Simulation summary

- ZrNi2Sn (Fm-3m): r²SCAN volume of the conventional unit cell (16 atoms) 245.8 Å³
- Tl2PdCl3Br (Amm2): r²SCAN cell volume V 445.4 Å³, number of formula units Z 2